Calculated properties

| formula | symmetry | functional | result |
|---|---|---|---|
| Na3P4 | R-3c, #167 | DFT (r2SCAN) | phosphorus 3p occupation number per atom 3.8; mean energy of the filled phosphorus 3p states measured from the valence band edge -3.10 eV |
| Sr2SnSb2 | P4/mbm, #127 | r2SCAN+rVV10 | antimony 5p occupation number per atom 4.1; normalized first moment of the occupied Sb 5p projected density of states about E_F -2.83 eV |
| Sc4CoPt3 | I4/mmm, #139 | DFT (r2SCAN) | scandium 3d occupation number per atom 1.9; normalized first moment of the occupied Sc 3d projected density of states about E_F -2.73 eV; cobalt 3d occupation number per atom 7.8; normalized first moment of the occupied Co 3d projected density of states about E_F -2.18 eV; platinum 5d occupation number per atom 9.0; normalized first moment of the occupied Pt 5d projected density of states about E_F -3.92 eV |
| ZnSnTeO6 | P-31c, #163 | DFT (r2SCAN) | zinc 3d occupation number per atom 9.9; mean energy of the filled zinc 3d states measured from the valence band edge -3.90 eV; tin 5s occupation number per atom 0.6; mean energy of the filled tin 5s states measured from the valence band edge -7.09 eV; tin 5p occupation number per atom 0.9; mean energy of the filled tin 5p states measured from the valence band edge -4.67 eV |
| C9H11O3N | P1, #1 | r2SCAN+rVV10 | carbon 2p occupation number per atom 2.7; mean energy of the filled carbon 2p states measured from the valence band edge -5.47 eV; hydrogen 1s occupation number per atom 0.6; mean energy of the filled hydrogen 1s states measured from the valence band edge -6.22 eV; oxygen 2p occupation number per atom 4.5; mean energy of the filled oxygen 2p states measured from the valence band edge -4.65 eV |
| UIr2Si2 | P4/nmm, #129 | DFT (r2SCAN) | silicon 3p occupation number per atom 2.7; normalized first moment of the occupied Si 3p projected density of states about E_F -4.27 eV |
| K2HoWO4(PO4) | Ibca, #73 | DFT (r2SCAN) | phosphorus 3p occupation number per atom 1.0; mean energy of the filled phosphorus 3p states measured from the valence band edge -4.57 eV; oxygen 2p occupation number per atom 4.9; mean energy of the filled oxygen 2p states measured from the valence band edge -2.10 eV |
| Zn5Al | Amm2, #38 | DFT (r2SCAN) | zinc 3d occupation number per atom 10; normalized first moment of the occupied Zn 3d projected density of states about E_F -8.09 eV; aluminum 3p occupation number per atom 3.2; normalized first moment of the occupied Al 3p projected density of states about E_F -4.58 eV |
| Rb3H3As2O8 | P1, #1 | DFT (r2SCAN) | arsenic 4p occupation number per atom 1.2; mean energy of the filled arsenic 4p states measured from the valence band edge -4.17 eV; oxygen 2p occupation number per atom 5.0; mean energy of the filled oxygen 2p states measured from the valence band edge -2.04 eV |
| TlSnVF6 | P1, #1 | r2SCAN+U | thallium 6s occupation number per atom 1.9; mean energy of the filled thallium 6s states measured from the valence band edge -3.17 eV; thallium 6p occupation number per atom 0.4; mean energy of the filled thallium 6p states measured from the valence band edge -4.66 eV; tin 5s occupation number per atom 1.7; mean energy of the filled tin 5s states measured from the valence band edge -4.09 eV |
| Sr2CaPt4Sb3 | P-4m2, #115 | DFT (r2SCAN) | platinum 5d occupation number per atom 9.3; normalized first moment of the occupied Pt 5d projected density of states about E_F -3.37 eV; antimony 5s occupation number per atom 1.7; normalized first moment of the occupied Sb 5s projected density of states about E_F -10.15 eV; antimony 5p occupation number per atom 3.8; normalized first moment of the occupied Sb 5p projected density of states about E_F -3.77 eV |
| Zr5Sb3As | P63/mcm, #193 | DFT (r2SCAN) | zirconium 4d occupation number per atom 3.3; normalized first moment of the occupied Zr 4d projected density of states about E_F -2.52 eV; antimony 5s occupation number per atom 1.5; normalized first moment of the occupied Sb 5s projected density of states about E_F -10.59 eV; antimony 5p occupation number per atom 3.5; normalized first moment of the occupied Sb 5p projected density of states about E_F -4.00 eV |
| Y4CTeSe2 | P2/m, #10 | DFT (r2SCAN) | yttrium 4d occupation number per atom 2.0; carbon 2p occupation number per atom 3.4; normalized first moment of the occupied C 2p projected density of states about E_F -2.24 eV; tellurium 5s occupation number per atom 1.6; normalized first moment of the occupied Te 5s projected density of states about E_F -12.69 eV; tellurium 5p occupation number per atom 4.5 |
| LiTaO3 | C2/m, #12 | DFT (r2SCAN) | tantalum 5d occupation number per atom 2.3; mean energy of the filled tantalum 5d states measured from the valence band edge -3.50 eV; oxygen 2p occupation number per atom 5.0; mean energy of the filled oxygen 2p states measured from the valence band edge -2.11 eV |
| Bi2TiO5 | C2/c, #15 | DFT (r2SCAN) | oxygen 2p occupation number per atom 5.0; mean energy of the filled oxygen 2p states measured from the valence band edge -2.52 eV |
| Pd5Ga2Ge | Pbam, #55 | DFT (r2SCAN) | palladium 4d occupation number per atom 9.3; normalized first moment of the occupied Pd 4d projected density of states about E_F -3.53 eV; gallium 4s occupation number per atom 1.2; normalized first moment of the occupied Ga 4s projected density of states about E_F -7.30 eV; gallium 4p occupation number per atom 2.1; normalized first moment of the occupied Ga 4p projected density of states about E_F -4.03 eV |